Computed values

| crystal | symmetry | case | theory | result | experiment |
|---|---|---|---|---|---|
| Na3CuAs3 | C2/m, #12 | - | DFT (r2SCAN) | closest As–As contact distance 2.45 Å; Cu–As nearest-neighbor distance 2.45 Å; Na–As nearest-neighbor distance 2.93 Å | - |
| PdAg2Zn3 | Cmmm | - | DFT (r2SCAN) | unscreened Drude plasma energy 8.66 eV; minimum principal-axis bare plasma energy ħω_p,min 8.53 eV; plasmonic quality factor −ε1/ε2 at 633 nm 7.9; solar absorptivity of the opaque material 15 %; T_lum (film thickness 10 nm) 63 %; width of the hyperbolic frequency range 0.00 eV | - |
| YSbO4 | I41/a, #88 | - | DFT (r2SCAN) | in-plane (ab) electron effective mass 0.43 m_0; electron effective mass along the c axis 0.49 m_0 | - |
| Sr2CaWO6 | Pmmn, #59 | - | DFT (r2SCAN) | energy separation between the two highest valence bands 0.00 eV | - |
| KTlSb2O4 | C2, #5 | - | DFT (r2SCAN) | energy above the convex hull 20 meV/atom; cohesive energy per atom 3.83 eV per atom; density 5.59 g/cm³; formation energy E_f calculated with spin–orbit coupling (SOC) -1.380 eV per atom | - |
| Cr2PaSbO8 | I-4m2 | - | r2SCAN+U | electron effective mass 1.00 m_0 | - |
| MnNi2 | Cmmm, #65 | - | DFT (r2SCAN) | modulus of rigidity 86 GPa; Young's modulus of elasticity 222 GPa | - |
| ZrPdP | P-62m, #189 | - | DFT (r2SCAN) | calculated Eg 0.00 eV | - |
| monoclinic barium disilicate | - | O self-interstitial (O_i), in the growth that favours it most | r2SCAN with HSE06 band edges | formation energy (EF = Eg/2) 2.20 eV | - |
| Ni3Ga2GeSi3 | Pmmn | - | DFT (r2SCAN) | magnetic moment per atom 0.00 μB/atom | - |
| ZrTi2Fe9 | R-3m, #166 | - | DFT (r2SCAN) | absolute value of eQV_zz/h at the titanium nucleus 1.64 MHz; highest Ti NQR frequency 0.351 MHz | - |
| plumbous oxide (PbO) | P4/n, #85 | - | HSE06+D3 | enthalpy of formation -1.02 eV per atom | PbO (α, tetragonal, P4/nmm): formation enthalpy = -219 kJ/mol |